Computed values

| Compound | Space group | Theory | Result |
|---|---|---|---|
| Ba1 Cu2 Sn2 | P4/nmm, #129 | DFT (r2SCAN) | cell volume (Z = 2) 235.2 Å³ |
| Au1 Cu1 In2 | P-3m1, #164 | PET-MAD-S 1.6 (machine-learned potential) | cell volume 81.96 Å³; number of formula units Z 1; volume per atom 20.49 Å³ |
| Hf1 S1 Te1 | C2/m, #12 | rVV10 | cell volume 339.8 Å³; number of atoms in the cell 12 |
| As1 Cd1 Fr2 Sb1 Zn1 | Cm, #8 | hybrid DFT (HSE06) | cell volume 898.7 Å³; number of formula units Z 4 |
| As2 Au2 Cs3 K1 | Pm, #6 | hybrid DFT (HSE06) | cell volume 288.6 Å³; number of formula units Z 1 |
| Al3 Cs1 Ir4 Sn1 | P4/nmm, #129 | r2SCAN+rVV10 | cell volume (18 atoms) 338.9 Å³ |
| Cu5 Mg5 Sc3 Sn8 | R3m, #160 | DFT (r2SCAN) | cell volume (hexagonal axes, 63 atoms) 1375 Å³ |
| Al1 Si2 Y2 | Immm, #71 | PET-MAD-S 1.6 (machine-learned potential) | cell volume 202.9 Å³; number of atoms in the cell 10 |
| As4 S1 Sc5 | Immm, #71 | DFT (r2SCAN) | cell volume 399.2 Å³; number of atoms in the cell 20; volume per atom 19.96 Å³ |
| O3 Sn1 Zn1 | C2/m, #12 | rigid-ion Morse (force field) | cell volume 242.5 Å³; number of atoms in the cell 20 |
| Al1 Te3 Y1 | P21/m, #11 | PET-OMAD-S+D3(BJ) (machine-learned potential) | cell volume 318.1 Å³; number of formula units Z 2 |
| Pt1 Rh3 Si4 Y2 | P-4m2, #115 | DFT (r2SCAN) | cell volume 165.1 Å³; number of atoms in the cell 10 |
| Cu2 Ge1 S2 Te2 Zn1 | P1, #1 | DFT (r2SCAN) | cell volume 180.2 Å³; number of formula units Z 1 |
| Bi2 Ga4 P1 Sb1 | P-42m, #111 | PBEsol+D3(BJ) | cell volume 214.8 Å³; number of formula units Z 1 |
| Bi1 C2 Pb3 Y8 | Amm2, #38 | PET-OMat-S (machine-learned potential) | cell volume 748.3 Å³; number of atoms in the cell 28 |
| Ba2 Bi1 Nb1 O6 | R-3, #148 | DFT (r2SCAN) | cell volume (hexagonal axes, Z = 3) 473.4 Å³ |
| Nb1 Rh3 | I4/mmm, #139 | DFT (PBE) | cell volume (8 atoms) 118.7 Å³ |
| Ca2PbO4 | Pbam | PET-OMAD-S (machine-learned potential) | cell volume 191.6 Å³; number of atoms in the cell 14 |
| In2 Se1 Te1 | P63mc, #186 | r2SCAN+D3(BJ) | cell volume 262.7 Å³; number of formula units Z 2 |
| CdZr3N | Pmmm | DFT (PBEsol) | cell volume (5 atoms) 90.34 Å³ |
| Ni3Au6Sn2Bi | P3m1 | hybrid DFT (HSE06) | cell volume (12 atoms) 219.4 Å³ |
| SrBi2O4 | P4/mmm | r2SCAN+rVV10 | cell volume 145.5 Å³; number of formula units Z 1 |
| As1 K1 Li2 | R3m, #160 | DFT (r2SCAN) | cell volume (hexagonal axes) 303.7 Å³; number of formula units Z 3; volume per atom 25.31 Å³ |
| AgCl | P63/mmc | DFT (r2SCAN) | cell volume 101.1 Å³; number of atoms in the cell 4 |
| Os1 Sc2 Si1 | Fm-3m, #225 | r2SCAN+rVV10 | cell volume 266.7 Å³; number of atoms in the cell 16 |
| Co1 Cu3 Pt2 | P3m1, #156 | MACE-MPA-0 (machine-learned potential) | cell volume (6 atoms) 80.40 Å³ |
| CBr3F3Ge | C2/m | r2SCAN+D3(BJ)-ATM | cell volume 790.6 Å³; number of formula units Z 4 |
| Ca1 Sc2 Se4 | I422, #97 | DFT (LDA) | cell volume 348.0 Å³; number of formula units Z 2; volume per atom 24.85 Å³ |
| C1 Ir1 V2 | R3m, #160 | DFT (r2SCAN) | cell volume (hexagonal axes) 136.6 Å³; number of formula units Z 3 |
| Ti3C | Immm | MACE-MPA-0 (machine-learned potential) | cell volume (Z = 2) 113.6 Å³ |
| ZrTi2SiO8 | Cmmm | DFT (r2SCAN) | cell volume 247.6 Å³; number of atoms in the cell 24; volume per atom 10.32 Å³ |
| Bi5 Co1 Fe4 O15 | P1, #1 | r2SCAN+U | cell volume (Z = 1) 337.8 Å³ |